First-principles data

NaZnSeH in #166 | r2SCAN+SOC | volume of the conventional unit cell (hexagonal axes): 438.1 Å³ | number of atoms in the cell: 24 | volume per atom: 18.25 Å³
MnAg20Au15 in #25 | r2SCAN | cell volume: 624.2 Å³ | number of formula units Z: 1